First-principles data

According to HSE, AgZn3AuO5 (Cm) has a computed band gap Eg of 2.35 eV.
At the GGA-PBEsol level, Ti5Co2AlC5 (P4/mmm) shows a net spin moment of 0.00 μB/atom.
According to r2SCAN with HSE06 band edges, O_i in rutile SnO2 has a double donor level (2+/+) above Ev of 0.22 eV, a double donor level (2+/+) below Ec of 2.62 eV, a donor level (+/0) above Ev of 0.78 eV and a donor level (+/0) below Ec of 2.06 eV.
At the HSE level, CaPb2I6 (R-3m) shows a computed band gap Eg of 3.09 eV.
According to r²SCAN, MgZnMoO4 (Imma) has an avg. spin mag. moment per Mo (own + induced) of 1.67 Bohr magnetons.
According to r2SCAN+rVV10, Mn2NbSe6 (C2/m) has a lattice vibrational free energy at 50 K of 27 meV atom⁻¹, a lattice vibrational free energy at 100 K of 22 meV atom⁻¹, a lattice vibrational free energy at 200 K of 1 meV atom⁻¹, a lattice vibrational free energy at 298 K of -32 meV atom⁻¹, a lattice vibrational free energy at 600 K of -176 meV atom⁻¹ and a lattice vibrational free energy at 1000 K of -427 meV atom⁻¹.
According to r²SCAN, K2BaAcF8 (I-4m2) has a mean Bader charge on potassium atoms of 0.90 e, a mean Bader charge on barium atoms of 1.73 e, a mean Bader charge on actinium atoms of 2.49 e and a mean Bader charge on fluorine atoms of -0.75 e.
According to r²SCAN, ordered Hf2BiAs0.5P0.5 (P-3m1) has an average QTAIM atomic volume of Hf of 15.1 Å^3, an average QTAIM atomic volume of Bi of 32.6 Å^3, an average QTAIM atomic volume of As of 25.4 Å^3 and an average QTAIM atomic volume of P of 23.7 Å^3.
According to r²SCAN, Rb4PaNp3O12 (C2/m) has a computed Eg (with SOC) of 0.53 eV.
According to HSE, Ag2HgSiSe3Te (Cm) has a minimum first-shell coordination distance d_min of Se of 2.285 Å and a maximum first-shell bond length around selenium of 2.770 Å.
At the r²SCAN level, Ni2P (Fm-3m) shows an unscreened plasma energy of the conduction electrons of 6.78 eV, a lowest plasmon excitation energy of 21.47 eV, a −ε1/ε2 at 633 nm of 0.40, a solar absorptance of an opaque sample of 37 %, a light transmittance τv of a 10 nm layer of 42 % and an average interband contribution to Im(ε) in the 800–2500 nm range of 13.
According to HSE06+BSE, Sr2OI2 (Ibam) has a n_BSE(589 nm) of 2.132.